DFT results

When In<sub>3</sub>AlAs<sub>2</sub>Sb<sub>2</sub> (No. 156) (external pressure of 6 GPa) is calculated with rev-vdW-DF2, the volume is 27.8 Å³/atom.
When InGa2AlP4 (Amm2) is calculated with DFT-PBEsol, the lowest optical phonon at the zone centre (negative if imaginary) is 61.19 cm⁻¹, the mean lattice thermal conductivity at 300 K is 34.29 W/(m K) and the mean lattice thermal conductivity at 300 K with a single isotope of each element is 34.92 W/(m K).